Calculated properties

KPaVO5 (C2/c); r²SCAN; electron effective mass along a direction 13° from [101] 3.3 mₑ; electron effective mass m_e* along the b direction 3.7 mₑ; electron effective mass along a direction 8° from [10−1] 8.0 mₑ
RbK2TeF (P4/mmm); r²SCAN+rVV10; in-plane electron effective mass m*_ab 0.37 mₑ; m_e* along c 0.23 mₑ
CoMo2Sb2O10 (C2/c); r²SCAN+U; m_e* along c 1.7 mₑ; electron effective mass m_e* along the b direction 3.7 mₑ
Sr2SiSe2S2 (P21/m); r²SCAN+rVV10; electron effective mass m_e* along the b direction 0.48 mₑ; m_e* at 2° from c 0.96 mₑ; m_e* (2° from a*) 2.3 mₑ
Na2InCrS4 (P2/m); r²SCAN; electron effective mass m_e* along the b direction 0.59 mₑ; effective mass of electrons in the [101] direction 1.2 mₑ; electron effective mass along a direction 3° from [10−1] 4.9 mₑ
Rb3Cd2Cl2F5 (I4/mmm); r²SCAN; in-plane electron effective mass m*_ab 0.51 mₑ; m_e* along c 0.47 mₑ
NaBaCuF6 (P312); r²SCAN; in-plane electron effective mass m*_ab 23 mₑ
HfSn(PO4)2 (C2/m); r²SCAN; electron effective mass m_e* along the b direction 1.2 mₑ; m_e* (11° from a*) 6.3 mₑ; m_e* at 11° from c 9.4 mₑ
K3Ce2PrS6 (C2/m); r²SCAN+rVV10; electron effective mass perpendicular to the ab plane 0.90 mₑ; electron effective mass along a 1.1 mₑ; electron effective mass m_e* along the b direction 1.1 mₑ
Tl2LaAcSe4 (P2/m); r²SCAN+rVV10; electron effective mass at 10° from the a axis 0.86 mₑ; electron effective mass m_e* along the b direction 1.2 mₑ; electron effective mass at 10° from the normal to the ab plane 1.7 mₑ
Cu(C3H4O3N)2·2H2O (P-1); r²SCAN+rVV10; electron effective mass along a direction 16° from [1−1−1] 13 mₑ; electron effective mass along a direction 17° from [110] 28 mₑ
Nb(S2)(P2S6) (Cmce); r²SCAN+rVV10; electron effective mass m_e* along the b direction 1.8 mₑ; m_e* along c 3.7 mₑ; electron effective mass along a 7.3 mₑ
LiGeBS4 (I-4); r²SCAN; in-plane electron effective mass m*_ab 2.2 mₑ; m_e* along c 0.70 mₑ
La4CoO8 (Cmmm); r²SCAN+U; electron effective mass m_e* along the b direction 1.9 mₑ; electron effective mass along a 3.1 mₑ; m_e* along c 17 mₑ
C24H20FeN10O2 (P-1); r²SCAN+rVV10; electron effective mass along a direction 19° from [1−1−1] 5.6 mₑ; electron effective mass along a direction 19° from [110] 17 mₑ; electron effective mass along a direction 24° from [101] 27 mₑ
LiTcO2F4 (P-421m); r²SCAN+rVV10; in-plane electron effective mass m*_ab 10 mₑ
C2H6AlBr3Te (Pbcm); r²SCAN+rVV10; m_e* along c 0.57 mₑ; electron effective mass along a 0.96 mₑ; electron effective mass m_e* along the b direction 1.3 mₑ
YIr2O6 (P-31m); r²SCAN; in-plane electron effective mass m*_ab 4.7 mₑ
K2PuF6 (Immm); r²SCAN; electron effective mass along a 5.2 mₑ
FrTaB2O6 (Pmn21); r²SCAN; electron effective mass m_e* along the b direction 0.54 mₑ; m_e* along c 0.91 mₑ; electron effective mass along a 1.3 mₑ
BiTe2Br4 (P-1); r²SCAN+rVV10; electron effective mass at 15° from the a axis 1.1 mₑ; electron effective mass at 16° from the normal to the ab plane 1.8 mₑ; electron effective mass at 2° from the normal to the ac plane 21 mₑ
CrPSe2S2 (C2/m); r²SCAN+rVV10; electron effective mass m_e* along the b direction 0.48 mₑ; m_e* (2° from a*) 0.73 mₑ; m_e* at 2° from c 3.7 mₑ
Rb2GeSe3 (C2/m); r²SCAN+rVV10; electron effective mass m_e* along the b direction 0.77 mₑ; electron effective mass at 21° from the normal to the ab plane 0.89 mₑ; electron effective mass at 21° from the a axis 2.3 mₑ
LuTiF6 (Immm); r²SCAN+U; electron effective mass m_e* along the b direction 3.3 mₑ; electron effective mass along a 3.3 mₑ; m_e* along c 13 mₑ
NaLiZnS2 (P3m1); r²SCAN; in-plane electron effective mass m*_ab 0.21 mₑ; m_e* along c 0.37 mₑ
YCrO3 (Pnma); r²SCAN+U; electron effective mass along a 1.2 mₑ; m_e* along c 1.2 mₑ; electron effective mass m_e* along the b direction 1.7 mₑ
perovskite MnTiO3; r²SCAN+U; electron effective mass along a 1.3 mₑ; m_e* along c 1.3 mₑ; electron effective mass m_e* along the b direction 1.3 mₑ
K4SnSe4 (Pnma); r²SCAN+rVV10; m_e* along c 0.40 mₑ; electron effective mass along a 0.41 mₑ; electron effective mass m_e* along the b direction 0.41 mₑ
C16H20MnN6O8 (P-1); r²SCAN+rVV10; electron effective mass along a direction 9° from [1−10] 1.9 mₑ; electron effective mass along a direction 13° from [110] 3.0 mₑ; electron effective mass at 16° from the normal to the ab plane 8.8 mₑ
CaPuO4 (R-3m); r²SCAN; in-plane electron effective mass m*_ab 15 mₑ; m_e* along c 4.0 mₑ
HgCd4Cl8 (C2/m); r²SCAN+rVV10; electron effective mass m_e* along the b direction 0.48 mₑ; electron effective mass at 12° from the normal to the ab plane 0.95 mₑ; electron effective mass at 12° from the a axis 1.9 mₑ
Gd3CmZr4O14 (R-3m); r²SCAN; in-plane electron effective mass m*_ab 0.76 mₑ; m_e* along c 0.75 mₑ